First-principles data

beta-Li3TaO4 (space group C2/c), interstitial H, in the growth that favours it most; r2SCAN with HSE06 band edges; formation energy with the Fermi level at midgap: 1.00 eV
WZ indium phosphide, vanadium substitutional on indium, optimal growth conditions for forming the defect; r2SCAN+rVV10 with HSE06 band edges; formation energy with the Fermi level at midgap: 1.56 eV
orthorhombic inverse perovskite Ca3SiO (space group Pnma), vacant oxygen site, optimal growth conditions for forming the defect; r2SCAN with HSE06 band edges (remark: further charges may be stable); formation energy with the Fermi level at midgap: 0.79 eV
gamma-lithium metaborate, silicon substitutional on boron, optimal growth conditions for forming the defect; r2SCAN with HSE06 band edges; formation energy with the Fermi level at midgap: 1.19 eV
barium digermanide (BaGe2) (space group Pnma), hydrogen interstitial, optimal growth conditions for forming the defect; r2SCAN with HSE06 band edges; formation energy with the Fermi level at midgap: 1.38 eV
r-BS (space group R-3m), As on S's site, in the growth that favours it most; r2SCAN+rVV10 with HSE06 band edges (remark: further charges may be stable); formation energy with the Fermi level at midgap: 0.59 eV
CuPt2S4 (space group P2/m), Cu vacancy, in the growth that favours it most; r2SCAN with HSE06 band edges; formation energy with the Fermi level at midgap: 0.83 eV
AlN (space group F-43m), Si on N's site, in the growth that favours it most; r2SCAN with HSE06 band edges (remark: further charges may be stable); formation energy with the Fermi level at midgap: 5.81 eV
cadmium telluride (CdTe), silver substitutional on cadmium, optimal growth conditions for forming the defect; r2SCAN+rVV10 with HSE06 band edges; formation energy with the Fermi level at midgap: 0.28 eV
Lu4Ba3O9 (space group R3), hydrogen interstitial, optimal growth conditions for forming the defect; r2SCAN with HSE06 band edges; formation energy with the Fermi level at midgap: 0.96 eV
InCa3P3 (space group Pnma), antisite phosphorus on the indium sublattice, optimal growth conditions for forming the defect; r2SCAN with HSE06 band edges (remark: further charges may be stable); formation energy with the Fermi level at midgap: 1.91 eV
GaTeCl (space group Pnnm), vacant chlorine site, optimal growth conditions for forming the defect; r2SCAN+rVV10 with HSE06 band edges; formation energy with the Fermi level at midgap: 1.21 eV